First-principles data

LaCo<sub>2</sub>Zn<sub>5</sub> (No. 71); DFT (r2SCAN); permittivity at 633 nm (ε1): -10; permittivity at 633 nm (ε2): 23
RbNdF4 (Pnma); DFT (r2SCAN); nearest neighbours (Nd–F): 2.30 Å; nearest neighbours (Rb–F): 2.71 Å
Pd<sub>2</sub>In<sub>3</sub> (No. 164), +2.4% strain along [0001], no Poisson relaxation; DFT (PBEsol); lowest optical phonon at the zone centre (negative if imaginary): 89.23 cm⁻¹
Ni9GaAs2 (P4/mmm); DFT (r2SCAN); mean Bader charge (Ni): -0.02 e; mean Bader charge (Ga): 0.45 e; mean Bader charge (As): -0.14 e
BaZr<sub>0.25</sub>Hf<sub>0.75</sub>O<sub>3</sub>/LaSc<sub>0.25</sub>Y<sub>0.75</sub>O<sub>3</sub>, coherently strained to (001)-oriented LaInO<sub>3</sub>; a dielectric-dependent hybrid + spin-orbit coupling; hole barrier from the first layer into the second: -0.387 eV; calculated first layer's gap: 5.571 eV; calculated second layer's gap: 6.692 eV
Fr2MoOF5 (I4mm); r2SCAN+U; net magnetic moment: 0.11 μB/atom
CsGaSnTe<sub>4</sub> (No. 125); r2SCAN+rVV10; shear modulus: 5 GPa; Young's modulus: 13 GPa
NaBa<sub>3</sub>NbO<sub>6</sub> (No. 167); DFT (r2SCAN); depth of the self-trapped electron's level: 1.21 eV; electron self-trapping energy: 0.34 eV
Ta<sub>2</sub>NiSe<sub>6</sub> (No. 12); r2SCAN+rVV10; unscreened plasma energy of free electrons: 1.91 eV; least unscreened plasma energy over polarisations: 0.32 eV; lowest plasmon: 20.59 eV; sunlight absorbed by an opaque piece: 64 %; daylight through a 10 nm film: 39 %; width of hyperbolic range: 0.20 eV
MnCo (No. 187); DFT (PBEsol); elastic constant C13: 168.1 GPa; elastic constant C33: 600.6 GPa; elastic constant C44: 162.6 GPa; Poisson's ratio (Hill average): 0.277; longitudinal speed of sound in a polycrystal: 7.429 km/s; transverse speed of sound in a polycrystal: 4.126 km/s
TaCu<sub>2</sub> (No. 71); DFT (PBEsol); lowest optical phonon at the zone centre (negative if imaginary): 116.2 cm⁻¹
Ba<sub>5</sub>Zn<sub>3</sub> (No. 123); r2SCAN+rVV10; resistivity times mean free path along worst axis: 33.9 ×10⁻¹⁶ Ω m²